Calculated properties

When Hg₅SeTe₄ (R3m, #160) is calculated with PBEsol, the cell volume V (hexagonal axes) is 1000 Å³, the number of formula units Z is 3 and the volume per atom is 33.35 Å³.
We ran PBE+D3(BJ) on InPS₂Te₂ (C2, #5) and found that its cell volume V is 351.5 Å³ and its number of atoms in the cell is 12.
When Mo₂V₃ (Fmmm, #69) is calculated with r2SCAN, the cell volume V is 281.6 Å³, the number of formula units Z is 4 and the volume per atom is 14.08 Å³.
We ran LDA on potassium wolframate (K₂WO₄) (C2/m, #12) and found that its cell volume V (Z = 4) is 471.5 Å³.
When NiPt₂CoSi₄ (Pm, #6) is calculated with MACE-MPA-0 (machine-learned potential), the cell volume V (8 atoms) is 108.4 Å³.
When SrY3Te4 (P63mc) is calculated with r2SCAN+rVV10, the cell volume V (16 atoms) is 492.3 Å³.
We ran r2SCAN+rVV10 on C₁₁H₉N₃O₄ (P2₁/m, #11) and found that its cell volume V is 501.1 Å³ and its number of atoms in the cell is 54.
When Au₄KRb₂Cs (R3̄m, #166) is calculated with r2SCAN, the cell volume V (hexagonal axes, 24 atoms) is 829.7 Å³ and the volume per atom is 34.57 Å³.
When TaWTe4 (P-6m2) is calculated with rev-vdW-DF2, the cell volume V (6 atoms) is 157.1 Å³.
When Pt₁₃Pd₂ (P1̄, #2) is calculated with r2SCAN, the cell volume V is 228.4 Å³ and the number of formula units Z is 1.
When Ti2TaB (Cmcm) is calculated with r2SCAN, the cell volume V (16 atoms) is 226.9 Å³.
We ran PET-OMAD-S (machine-learned potential) on potassium tetrabromopalladate (K₂PdBr₄) (I4/mmm, #139) and found that its cell volume V is 465.4 Å³, its number of formula units Z is 2 and its volume per atom is 33.24 Å³.
When FeNaK₃Cl₆ (C2, #5) is calculated with r2SCAN+U+rVV10, the cell volume V is 752.4 Å³ and the number of atoms in the cell is 22.
When RhTi (P4/mmm, #123) is calculated with B3LYP, the cell volume V is 30.22 Å³ and the number of formula units Z is 1.
When Mg2CdZn2S5 (I-4m2) is calculated with r2SCAN, the cell volume V (20 atoms) is 437.4 Å³.
When VNbZr₂N₄ (P1, #1) is calculated with r2SCAN, the cell volume V is 88.80 Å³ and the number of formula units Z is 1.
When Y₂H₂Se₃S (Pm, #6) is calculated with HSE06+D3, the cell volume V is 193.4 Å³ and the number of formula units Z is 1.
We ran PBEsol on Al₃LaC₃ (P6₃/mmc, #194) and found that its cell volume V (Z = 2) is 186.2 Å³.
When Y₃Se₂ (R3̄m, #166) is calculated with PET-OMAD-S (machine-learned potential), the cell volume V (hexagonal axes, 15 atoms) is 382.7 Å³.
We ran PBEsol on HfSnS2Se2 (Imm2) and found that its cell volume V is 585.5 Å³ and its number of formula units Z is 4.
We ran PET-OMat-S (machine-learned potential) on RuW₃NbC₅ (P3m1, #156) and found that its cell volume V is 106.2 Å³ and its number of atoms in the cell is 10.
We ran PBEsol on Al₂Cu₃FeHf₂ (P3m1, #156) and found that its cell volume V is 117.1 Å³, its number of formula units Z is 1 and its volume per atom is 14.63 Å³.
We ran r2SCAN on CoTa (R3̄m, #166) and found that its cell volume V (hexagonal axes, 78 atoms) is 1090 Å³.
We ran r2SCAN on In₃Cu₂PdLa₃ (P6̄2m, #189) and found that its cell volume V (Z = 1) is 214.8 Å³ and its volume per atom is 23.87 Å³.
We ran HSE12 on BiRbFr₂H₃F₃ (Fmm2, #42) and found that its cell volume V (Z = 4) is 984.1 Å³ and its volume per atom is 24.60 Å³.
We ran r2SCAN+SOC on Hg₃BeTeS₃ (R3m, #160) and found that its cell volume V (hexagonal axes) is 589.8 Å³ and its number of atoms in the cell is 24.
We ran MACE-MPA-0+D3(BJ) (machine-learned potential) on ZrMg₂GeO₆ (Pmm2, #25) and found that its cell volume V is 129.8 Å³ and its number of formula units Z is 1.
We ran Tersoff (force field) on elemental silicon (Si) and found that its cell volume V is 160.3 Å³ and its number of atoms in the cell is 8.
We ran PBE on Sn5Si3 (P-43m) and found that its cell volume V is 240.9 Å³ and its number of formula units Z is 1.
We ran OFR2 on marcasite-type ruthenium diphosphide and found that its cell volume V (Z = 2) is 86.96 Å³ and its volume per atom is 14.49 Å³.
When Ga4NP2As (Pm) is calculated with GFN1-xTB (tight binding), the cell volume V is 162.5 Å³ and the number of atoms in the cell is 8.
We ran HSE06 on TiTl₂Ge₃O₉ (P6₃/m, #176) and found that its cell volume V (30 atoms) is 445.2 Å³ and its volume per atom is 14.84 Å³.